## Ca2Rh12Si7 [P-3]
r²SCAN results
⟨V_Bader⟩(Ca): 12.3 Å^3
⟨V_Bader⟩(Rh): 17.5 Å^3
⟨V_Bader⟩(Si): 11.0 Å^3

## Ra₄SbBr₄ [C2/m]
r²SCAN+rVV10 results
⟨V_Bader⟩(Ra): 36.1 Å^3
⟨V_Bader⟩(Sb): 60.2 Å^3
⟨V_Bader⟩(Br): 45.5 Å^3

## Mg6AgSn5 [Cmmm]
r²SCAN results
⟨V_Bader⟩(Mg): 7.7 Å^3
⟨V_Bader⟩(Ag): 32.0 Å^3
⟨V_Bader⟩(Sn): 39.2 Å^3

## Y₂CoPtAl₄ [Amm2]
r²SCAN results
⟨V_Bader⟩(Y): 16.0 Å^3
⟨V_Bader⟩(Co): 28.2 Å^3
⟨V_Bader⟩(Pt): 35.6 Å^3
⟨V_Bader⟩(Al): 13.0 Å^3